First-principles data

We ran r2SCAN on ZrCrMn (space group Pm) and found that its volume of the unit cell is 199.4 Å³ and its number of atoms in the cell is 12.

We ran r2SCAN+rVV10 on Ni₇Ga₁₆CrS₃₂ (nickel gallium chromium sulfide) (space group C2/m) and found that its unit cell volume (112 atoms) is 2183 Å³.

When InTl₃P₂Sb₂ (space group C2) is calculated with HSE06, the conventional cell volume is 501.7 Å³ and the number of formula units Z is 2.

We ran PET-OMAD-S+D3(BJ) (machine-learned potential) on In₄GaAs₅ (indium gallium arsenide) (space group Imm2) and found that its cell volume (20 atoms) is 524.6 Å³ and its volume per atom is 26.23 Å³.

We ran PET-OMAD-S (machine-learned potential) on SnSi5C6 (space group Pmm2) and found that its cell volume (12 atoms) is 133.7 Å³.

When the Ca-Mg-Pd compound Ca₂MgPd₃ (space group R3̄m) is calculated with r2SCAN, the unit cell volume (hexagonal axes, Z = 3) is 353.9 Å³.

We ran r2SCAN+rVV10 on lithium imide (space group Pnma) and found that its unit cell volume is 130.2 Å³ and its number of formula units Z is 4.

We ran GFN1-xTB (tight binding) on CdCu₂I₄ (cadmium copper iodide) (space group I4̄2m) and found that its unit-cell volume is 467.2 Å³ and its number of formula units Z is 2.

We ran vdW-DF2 on spinel Ti₂LiO₄ and found that its unit cell volume (Z = 8) is 626.6 Å³.

When EuRh₆Sb₄ (europium rhodium antimonide) (space group P6̄m2) is calculated with r2SCAN, the unit cell volume is 201.2 Å³ and the number of formula units Z is 1.

When HgTl₂SnI₄ (mercury thallium tin iodide) (space group C2/m) is calculated with BLYP (remark: doubtful: it relaxed to a cell whose proportions differ from the given one's by over 8%), the unit cell volume is 809.6 Å³ and the number of formula units Z is 2.

When VNi₃Si₂ (vanadium nickel silicide) (space group P6̄m2) is calculated with r2SCAN, the unit cell volume is 68.89 Å³, the number of formula units Z is 1 and the volume per atom is 11.48 Å³.

When diphosphorus trioxide (space group P2₁) is calculated with HSE06+D3, the cell volume V is 933.1 Å³ and the number of atoms in the cell is 70.

When fergusonite lutetium niobate (space group C2/c) is calculated with PBEsol, the conventional cell volume is 280.7 Å³ and the number of atoms in the cell is 24.

When Sr14Ni7O27 (space group Immm) is calculated with r2SCAN+U, the unit cell volume (96 atoms) is 1258 Å³ and the volume per atom is 13.10 Å³.

We ran PBEsol on the Mg-Cd-Sn compound MgCd₂Sn (space group P4/mmm) and found that its unit cell volume (Z = 1) is 88.53 Å³.